First-principles data

Sr2CaTi3Pd6Sb6 (P-3m1) was studied in r²SCAN, where its crystal density equals 7.26 g/cc, its formation energy ΔEcp relative to the most competing phases equals 12 meV atom⁻¹, its cohesive energy per atom equals 4.13 eV per atom and its density of states at the Fermi energy equals 0.38 per eV per atom.
Within r²SCAN, Li3DyMg4 (Im-3m) is found to have a crystal density of 2.43 g/cc.
Within r²SCAN+rVV10, AgCuHgSiS4 (I-4) is found to have a crystal density of 5.38 g/cc, a formation energy ΔEcp relative to the most competing phases of 6 meV atom⁻¹ and a cohesive energy per atom of 3.60 eV per atom.
Within r²SCAN, Nb3Se4 (P63/m) is found to have a crystal density of 6.41 g/cc, a formation energy ΔEcp relative to the most competing phases of -48 meV atom⁻¹, a cohesive energy per atom of 5.23 eV per atom and a density of states at the Fermi energy of 0.46 per eV per atom.
Within r²SCAN, ZrCo3Rh4 (P4/mmm) is found to have a crystal density of 10.18 g/cc, a formation energy ΔEcp relative to the most competing phases of 138 meV atom⁻¹, a cohesive energy per atom of 5.44 eV per atom and a density of states at the Fermi energy of 0.64 per eV per atom.
Ba3Si2As4 (C2/c) was studied in r²SCAN, where its crystal density equals 4.61 g/cc, its formation energy ΔEcp relative to the most competing phases equals -14 meV atom⁻¹ and its cohesive energy per atom equals 3.98 eV per atom.
ordered Mg0.2Hg0.8Te0.2Se0.8 (I-4) was studied in r²SCAN+rVV10, where its crystal density equals 7.17 g/cc, its formation energy ΔEcp relative to the most competing phases equals 35 meV atom⁻¹ and its cohesive energy per atom equals 2.25 eV per atom.
Tc2OsN (P-6m2) was studied in r²SCAN, where its crystal density equals 14.04 g/cc, its cohesive energy per atom equals 6.53 eV per atom and its density of states at the Fermi energy equals 0.469 per eV per atom.
Within r²SCAN, Pb2SiTeSe3 (P21/m) is found to have a crystal density of 6.438 g/cc, a mean nearest-neighbour distance of 2.494 angstrom, a lattice constant a of 7.138 angstrom, a unit-cell parameter b of 6.913 angstrom, a unit cell dimension c of 8.849 angstrom and a cell angle beta (conventional cell) of 107.6 degrees.
a-Ge24Se40Te36 was studied in r²SCAN+rVV10 (remark: a learned potential made the glass), where its mass per unit volume equals 4.749 g/cc, its modulus of elasticity equals 15.617 GPa, its mean coordination equals 2.513, its average bond length equals 2.512 angstrom and its formation energy per atom (E_form) equals -0.074 eV per atom.
In2O3 (R3m) was studied in r²SCAN, where its crystal density equals 6.869 g/cc, its mean nearest-neighbour distance equals 2.123 angstrom, its lattice constant a equals 3.507 angstrom, its unit cell dimension c equals 18.91 angstrom and its mean radius of the first coordination shell around the indium site equals 2.176 angstrom. Experimentally, In2O3 (bcc, Ia-3) has a density of 7.18 g/cm³.
Within r²SCAN+rVV10, Ag3PTe4 (Pmn21) is found to have a crystal density of 6.05 g/cc, a formation energy ΔEcp relative to the most competing phases of 83 meV atom⁻¹ and a cohesive energy per atom of 2.85 eV per atom.
MoNi3 (Pm-3m) was studied in GGA-PBEsol, where its crystal density equals 9.736 g/cc, its mean nearest-neighbour distance equals 2.541 angstrom, its lattice constant a equals 3.593 angstrom and its average distance between Ni and its 12 nearest neighbours equals 2.541 angstrom.
YAg5Sb (P4/mmm) was studied in GGA-PBEsol, where its crystal density equals 8.466 g/cc, its mean nearest-neighbour distance equals 2.879 angstrom, its lattice constant a equals 4.364 angstrom, its unit cell dimension c equals 7.724 angstrom and its mean radius of the first coordination shell around the silver site equals 3.050 angstrom.
Ba2ScCrN4 (P-1) was studied in r²SCAN, where its crystal density equals 5.18 g/cc, its formation energy ΔEcp relative to the most competing phases equals 221 meV atom⁻¹ and its cohesive energy per atom equals 4.95 eV per atom.
amorphous 39SiO2-2.6Al2O3-58.5TeO2 (mol%) was studied in r²SCAN+rVV10 (remark: a learned potential made the glass), where its mass per unit volume equals 4.371 g/cc, its modulus of elasticity equals 52.758 GPa, its average number of nearest neighbors per cation equals 4.035, its average bond length equals 1.818 angstrom and its formation energy per atom (E_form) equals -1.875 eV per atom.
Within r²SCAN, MgAg2Ga4 (Imm2) is found to have a crystal density of 6.60 g/cc.
BaAgCuGeTe4 (P3_1) was studied in r²SCAN, where its crystal density equals 5.68 g/cc, its formation energy ΔEcp relative to the most competing phases equals 26 meV atom⁻¹ and its cohesive energy per atom equals 3.33 eV per atom.
Within r²SCAN, Ti3N (Cmmm) is found to have a crystal density of 4.78 g/cc, a formation energy ΔEcp relative to the most competing phases of 19 meV atom⁻¹, a cohesive energy per atom of 5.78 eV per atom and a density of states at the Fermi energy of 0.53 per eV per atom.
Y8C3N (R-3m) was studied in r²SCAN+rVV10, where its crystal density equals 4.72 g/cc.
Ca2PbO4 (Pbam) was studied in r²SCAN+rVV10, where its crystal density equals 6.11 g/cc, its formation energy ΔEcp relative to the most competing phases equals -46 meV atom⁻¹ and its cohesive energy per atom equals 5.13 eV per atom.
Within r²SCAN, Y2FeCo2 (Cmce) is found to have a crystal density of 6.45 g/cc, a formation energy ΔEcp relative to the most competing phases of 79 meV atom⁻¹, a cohesive energy per atom of 4.53 eV per atom and a density of states at the Fermi energy of 0.67 per eV per atom.
TiW3 (Fm-3m) was studied in r²SCAN, where its crystal density equals 15.77 g/cc, its formation energy ΔEcp relative to the most competing phases equals 35 meV atom⁻¹, its cohesive energy per atom equals 7.19 eV per atom and its density of states at the Fermi energy equals 0.78 per eV per atom.
La2Pd2In (P4/mbm) was studied in r²SCAN, where its crystal density equals 8.09 g/cc, its formation energy ΔEcp relative to the most competing phases equals -27 meV atom⁻¹, its cohesive energy per atom equals 4.59 eV per atom and its density of states at the Fermi energy equals 0.62 per eV per atom.
amorphous 40.4MgO-36SiO2-12.4Al2O3-11.2TiO2 (mol%) was studied in a learned potential, where its density (d) equals 2.789 g/cc, its atomic number density ρ0 equals 80.284 atoms/nm³ and its coordination number averaged over all cations equals 4.507.
InGaAl2AsPSb2 (P1) was studied in HSE06, where its crystal density equals 4.597 g/cc, its mean nearest-neighbour distance equals 2.511 angstrom, its lattice constant a equals 5.948 angstrom, its unit-cell parameter b equals 5.968 angstrom, its unit cell dimension c equals 5.982 angstrom and its average distance between P and its 4 nearest neighbours equals 2.477 angstrom.
bixbyite-type Ta2N3 was studied in r²SCAN, where its crystal density equals 11.55 g/cc, its formation energy ΔEcp relative to the most competing phases equals 122 meV atom⁻¹, its cohesive energy per atom equals 7.22 eV per atom and its density of states at the Fermi energy equals 0.58 per eV per atom.
Within r²SCAN, Ga2GeS4 (Cccm) is found to have a crystal density of 3.83 g/cc.
Within r²SCAN, Li3Ga3As4O12 (P2_12_12) is found to have a crystal density of 3.71 g/cc, a formation energy ΔEcp relative to the most competing phases of -3 meV atom⁻¹ and a cohesive energy per atom of 4.49 eV per atom.
Within r²SCAN, Ti2Au2Zn (I4/mmm) is found to have a crystal density of 11.32 g/cc, a formation energy ΔEcp relative to the most competing phases of 24 meV atom⁻¹, a cohesive energy per atom of 3.94 eV per atom and a density of states at the Fermi energy of 0.49 per eV per atom.
Within r²SCAN+rVV10, YTe (P6_3/mmc) is found to have a crystal density of 6.13 g/cc, a formation energy ΔEcp relative to the most competing phases of 19 meV atom⁻¹, a cohesive energy per atom of 4.98 eV per atom and a density of states at the Fermi energy of 0.63 per eV per atom.
Within r²SCAN+rVV10, Sc2Sn2O5 (P2_1/c) is found to have a crystal density of 5.13 g/cc, a formation energy ΔEcp relative to the most competing phases of 54 meV atom⁻¹ and a cohesive energy per atom of 6.06 eV per atom.